Calculated properties

[r2SCAN meta-GGA] Sc2SeS2 (space group Immm, no. 71): density = 3.39 g/cm^3, formation energy ΔEcp relative to the most competing phases = 13 meV per atom, cohesive energy (E_coh) = 5.41 eV atom⁻¹
[r2SCAN meta-GGA] KTlLa4O4Te3 (space group C2/m): density = 6.29 g/cm^3, formation energy ΔEcp relative to the most competing phases = 31 meV per atom, cohesive energy (E_coh) = 5.53 eV atom⁻¹
[r2SCAN meta-GGA] CaPt6Ga4 (space group P-6m2, no. 187): density = 13.70 g/cm^3, formation energy ΔEcp relative to the most competing phases = -14 meV per atom, cohesive energy (E_coh) = 5.13 eV atom⁻¹, total density of states (TDOS) at EF = 0.32 per eV per atom
[r2SCAN meta-GGA] Sc5NbRu6 (space group P-3m1): density = 7.92 g/cm^3, formation energy ΔEcp relative to the most competing phases = 5 meV per atom, cohesive energy (E_coh) = 5.95 eV atom⁻¹, total density of states (TDOS) at EF = 0.56 per eV per atom
[r2SCAN meta-GGA] RbNbO(AsO4)Cl (space group P4/nmm): density = 3.53 g/cm^3
[r2SCAN meta-GGA] chromium(III) tantalate (space group P-421m, no. 113): density = 7.57 g/cm^3, formation energy ΔEcp relative to the most competing phases = -23 meV per atom, cohesive energy (E_coh) = 6.64 eV atom⁻¹
[r2SCAN meta-GGA] CeTeO5 (space group C2/c, no. 15): density = 5.82 g/cm^3, formation energy ΔEcp relative to the most competing phases = -23 meV per atom, cohesive energy (E_coh) = 5.07 eV atom⁻¹
[r2SCAN meta-GGA] Ba5In2Al2IrO13Cl (space group P63/mmc, no. 194): density = 6.19 g/cm^3
[r²SCAN+U] Ba8Mn8O21 (space group Pm): density = 5.91 g/cm^3, formation energy ΔEcp relative to the most competing phases = -1 meV per atom
[r2SCAN meta-GGA] Y2ZnGeO6 (space group I-42m, no. 121): density = 5.17 g/cm^3, formation energy ΔEcp relative to the most competing phases = 154 meV per atom, cohesive energy (E_coh) = 5.78 eV atom⁻¹
[r²SCAN+rVV10] PrAgAs2 (space group Pnma): density = 7.54 g/cm^3, formation energy ΔEcp relative to the most competing phases = -28 meV per atom, total density of states (TDOS) at EF = 0.12 per eV per atom
[r2SCAN meta-GGA] CoAl5Te3O18 (space group P321, no. 150): density = 5.60 g/cm^3, formation energy ΔEcp relative to the most competing phases = 61 meV per atom, cohesive energy (E_coh) = 5.11 eV atom⁻¹